First-principles data

With r2SCAN+rVV10, we obtain for the cubic HfO2(110)/BaO(100) interface a work of separation of 1.29 J/m^2, a d_min (film–substrate) of 2.06 Å and a dipole potential step across the interface of 2.40 eV.

Calculations on the YScO3(100)/cubic La2O3(110) interface, fit 2 with r2SCAN+rVV10 yield a work of separation of 1.48 J/m^2, a d_min (film–substrate) of 2.07 Å and a dipole potential step across the interface of 1.71 eV.

Calculations on the Pt2Ge(10-10)/hexagonal YSi2(11-20) interface with r2SCAN+rVV10 yield a work of separation of 2.84 J/m^2, a d_min (film–substrate) of 2.28 Å and a ΔΦ (Pt2Ge relative to YSi2) of 1.36 eV.

With r2SCAN+rVV10, we obtain for the KBr(100)/RuAl2(111) interface a work of separation of 0.406 J/m^2, a d_min (film–substrate) of 2.69 Å and a dipole potential step across the interface of -1.90 eV.

Calculations on the In(001)/cubic GeTe(100) interface with r2SCAN+rVV10 (remark: this method failed a lab check: work of separation) yield a work of separation of 0.63 J/m^2.

With r2SCAN+rVV10, we obtain for the ScGe2(010)/Ba2CaWO6(110) interface (remark: this method failed a lab check: work of separation) a work of separation of 1.58 J/m^2.

Calculations on the PtAs2(100)/CuBSe2(110) interface with r2SCAN+rVV10 yield a work of separation of 0.78 J/m^2, a d_min (film–substrate) of 2.08 Å and a dipole potential step across the interface of 0.48 eV.

With r2SCAN+rVV10, we obtain for P-3m1 Ta2C(0001) on R-3m KPrS2(0001) (remark: this method failed a lab check: work of separation) a work of separation of 0.31 J/m^2.

Calculations on the ZnP2(001)/AlInP2(001) [zincblende (100)] interface with r2SCAN+rVV10 yield a work of separation of 0.568 J/m^2, a d_min (film–substrate) of 2.46 Å and a dipole potential step across the interface of 0.0340 eV.

Calculations on the TaO2(100)/AlSb(111)B interface with r2SCAN+rVV10 (remark: this method failed a lab check: work of separation) yield a work of separation of 0.716 J/m^2.

With r2SCAN+rVV10, we obtain for the ε-GaSe(0001)/ScPO4(100) interface a work of separation of 0.261 J/m^2, a d_min (film–substrate) of 3.18 Å and a dipole potential step across the interface of -0.0321 eV.

With r2SCAN+rVV10, we obtain for the rhombohedral BaTiO3(11-20)/LaInO3(100) interface a work of separation of 2.60 J/m^2, a d_min (film–substrate) of 1.91 Å and a dipole potential step across the interface of 0.0889 eV.